{"formula": "Ru2MnGe", "sg": "Fm-3m", "case": "(110) surface, ending in Ru2MnGe over Ru2MnGe", "xc": "DFT (r2SCAN)", "work function [eV]": 4.57}